Calculated properties

* CaFO₄Ru (space group C2/m, No. 12): r²SCAN average electron effective mass 4.10 m_0
* La₂Li₂Si₃ (space group Cmcm, No. 63): r²SCAN ρλ product along the least favorable axis 165 ×10⁻¹⁶ Ω m²
* Y3Bi2Te (space group P-3m1): r2SCAN+rVV10 yttrium 4d occupation number per atom 2.0, bismuth 6s occupation number per atom 1.6, barycentre of the filled part of the Bi 6s band referenced to the Fermi energy -11.41 eV, bismuth 6p occupation number per atom 3.9, barycentre of the filled part of the Bi 6p band referenced to the Fermi energy -2.86 eV, tellurium 5s occupation number per atom 1.6
* C₂N₂O₂Sr (space group R3c, No. 161): r²SCAN average QTAIM atomic volume of Sr 17.8 Å3, average QTAIM atomic volume of C 4.0 Å3, average QTAIM atomic volume of O 15.9 Å3, average QTAIM atomic volume of N 14.1 Å3
* WSeS (space group P-6m2), S vacancy, in the growth that favours it most: r2SCAN+rVV10 with HSE06 band edges formation energy (charge 0, Fermi level at VBM) 2.28 eV, formation energy (charge -1, Fermi level at VBM) 3.24 eV, formation energy (charge -2, Fermi level at VBM) 4.95 eV
* CuGa₂PdSc₄ (space group R-3m, No. 166): r²SCAN real relative permittivity (n² − k²) at 633 nm 2.6, absorptive part ε2 of the complex permittivity for 633 nm light 13
* GaNiPdTi (space group F-43m, No. 216): r²SCAN formation energy per atom -0.57 eV atom⁻¹
* CaO₁₁Si₄V (space group Pna2₁, No. 33): r2SCAN+U and HSE06 stiffness matrix element C11 108 GPa, stiffness matrix element C12 36.4 GPa, stiffness matrix element C13 42.1 GPa, stiffness matrix element C22 33.0 GPa, stiffness matrix element C23 28.8 GPa, stiffness matrix element C33 125 GPa